crystal  functional  remark  result
R-3m B13C2(01-12) on F-43m ZnS(110)  r²SCAN+rVV10  this method failed a lab check: work of separation  separation work 1.93 J/m2
HfS2(0001) (P-3m1) deposited on KNO3(11-20) (R3m)  r²SCAN+rVV10  -  separation work 0.196 J/m2; shortest interatomic distance across the interface 3.05 Å; potential step due to the interface dipole 0.00552 eV
Fdd2 Y3Ge5(010) on P21/c TaON(100)  r²SCAN+rVV10  this method failed a lab check: work of separation  separation work 1.63 J/m2
TbMg(110) (Pm-3m) deposited on FePt(100) (P4/mmm), lattice match 4  r²SCAN+rVV10  -  separation work 4.41 J/m2; shortest interatomic distance across the interface 2.58 Å; ΔΦ (TbMg relative to FePt) -1.06 eV
Immm Nb3B4(101) on Ia-3 In2O3(110)  r²SCAN+rVV10  this method failed a lab check: work of separation  separation work 2.92 J/m2
CdSiAs2(101) (I-42d) deposited on CdSnP2(101) (I-42d)  r²SCAN+rVV10  -  separation work 1.61 J/m2; shortest interatomic distance across the interface 2.26 Å; interface dipole barrier 0.02 eV
fluorite-type PbF2(110)–Nb(110) interface  r²SCAN+rVV10  this method failed its lab check  ideal work of separation (W_sep) 1.08 J/m2; Wad (capped at 2γ_metal) 1.08 J/m2; wetting angle θ 124 deg
Ta2C(0001) (P-3m1) deposited on Ru4Si3(001) (Pnma)  r²SCAN+rVV10  -  separation work 5.21 J/m2; shortest interatomic distance across the interface 2.56 Å; ΔΦ (Ta2C relative to Ru4Si3) 0.503 eV
Bi(0001) on HfSi(111) (FeB structure)  r²SCAN+rVV10  -  ideal work of separation (W_sep) 0.88 J/m2; wetting angle θ 0 deg; interfacial separation 1.91 Å
SrPd2(100) (Fd-3m) deposited on Cu3NbSe4(100) (P-43m)  r²SCAN+rVV10  this method failed a lab check: work of separation  separation work 1.45 J/m2
CoSi2(111) (Fm-3m) deposited on Ga2Te5(101) (I4/m)  r²SCAN+rVV10  this method failed a lab check: work of separation  separation work 1.08 J/m2
Ti(0001) on Sr-ended SrHfO3(010) (orthorhombic perovskite structure)  r²SCAN+rVV10  this method failed a lab check: a work of adhesion's change between two substrates  ideal work of separation (W_sep) 1.82 J/m2; Wad (capped at 2γ_metal) 1.82 J/m2; wetting angle θ 104 deg